r2SCAN with spin–orbit coupling predicts that LaMg3P3 (space group P63/mmc) has a spin splitting of the valence band of 0.00 meV, a spin-splitting parameter α of the valence band of 0.00 eV Å, a CB spin splitting of 0.00 meV and a k-linear conduction-band spin-splitting coefficient of 0.00 eV Å.
HSE06 with spin–orbit coupling predicts that hole transport in Sn2Te5 (space group C2/m) has a Seebeck coefficient (1e+18 cm⁻³ doping, 600 K) of 307 μV/K, a Seebeck coefficient (1e+19 cm⁻³ doping, 600 K) of 200 μV/K and a Seebeck coefficient (1e+20 cm⁻³ doping, 600 K) of 78 μV/K.
DFT-r2SCAN predicts that ScZn2 (space group Cmmm) has a calculated bandgap energy of 0.0 eV.
DFT-r2SCAN predicts that Ca3Ga2Al9 (space group Immm) has a shear modulus of elasticity of 32.0 GPa, a Young's modulus of 81.5 GPa, a Poisson's ratio ν of 0.27, a density of 2.96 g cm⁻³, a B of 59.8 GPa and a universal anisotropy index A^U of 0.17.
r2SCAN with HSE06 band edges predicts that hexagonal perovskite BaNiO3 (remark: only lower bounds) has a p-type Fermi-level pinning energy relative to the valence band maximum of 0.94 eV and an n-type doping limit (E_CBM − E_F) of 0.01 eV.
DFT-HSE06 predicts that a Ca-on-Ga substitution adjacent to interstitial F (Ca_Ga–F_i) in wurtzite GaN (remark: Ca_Ga–F_i(+1) can rearrange into a lower defect; Ca_Ga–F_i can rearrange into a lower defect; F_i can rearrange into a lower defect) has an E_bind (positive = bound) for Fermi level at the valence band maximum of 0.78 eV.
DFT-r2SCAN predicts that HoMn6Sn6 (space group P6/mmm) has a number of electrons in occupied 5d states per Ho atom of 2.4, an occupied Ho 5d band center relative to the Fermi level of -2.59 eV, a number of electrons in occupied 3d states per Mn atom of 5.7, an occupied Mn 3d band center relative to the Fermi level of -2.78 eV, a number of electrons in occupied 5s states per Sn atom of 1.5 and an occupied Sn 5s band center relative to the Fermi level of -7.70 eV.
SCAN+rVV10 gives AlB6N4P3 (space group R3m) (remark: doubtful: it includes the strain energy of another functional's geometry) a formation energy of -0.6 eV atom⁻¹.
DFT-r2SCAN gives ZrNbMo14 (space group Cmmm) a CIELAB lightness L* of 82, an a* value of 0.00, a yellowness (b*) of 1 and a CIELAB chroma C* of 1.
BEEF-vdW gives Sb4TeSe3Cl4 (space group P3m1) ((0001) biaxial strain, ε = -0.8%) an E_strained − E_unstrained of 0.616 meV atom⁻¹ and an avg. in-plane stress (+ = tension) of -0.361 GPa.
DFT-r2SCAN predicts that Na3LaTi2Nb2O12 (space group C2) has a number of electrons in occupied 5d states per La atom of 1.1, a mean energy of the filled lanthanum 5d states measured from the valence band edge of -2.83 eV, a number of electrons in occupied 4f states per La atom of 0.2, a mean energy of the filled lanthanum 4f states measured from the valence band edge of -1.73 eV, a number of electrons in occupied 3d states per Ti atom of 2.0 and a mean energy of the filled titanium 3d states measured from the valence band edge of -3.17 eV.
DFT-HSE06 predicts that As vacancy in K2Mg2AsP (space group P4mm) has a (2+/1+) charge transition level above the VBM of 0.47 eV, a (2+/1+) charge transition level below the CBM of 1.80 eV, a (1+/0) charge transition level above the VBM of 2.09 eV and a (1+/0) charge transition level below the CBM of 0.17 eV.